DFT results

| crystal | symmetry | theory | result |
|---|---|---|---|
| Ca₄Zn₂Ga | R3̄m | r²SCAN | volume per atom 27.8 Å3/atom |
| Cs₂PaCl₆ | P3̄m1 | r²SCAN+rVV10 | E_f -2.44 eV atom⁻¹ |
| BaSi₂O₅(100) [Pnma]/Cu₂CdSiSe₄(010) [Pmn2₁] interface | - | r²SCAN+rVV10 with HSE06 band edges | valence-band edge of BaSi₂O₅ above that of Cu₂CdSiSe₄ -0.690 eV; conduction-band edge of BaSi₂O₅ above that of Cu₂CdSiSe₄ 4.42 eV |
| SbAsSe₃ | Pnma | HSE06+D3 | E_f -0.19 eV atom⁻¹ |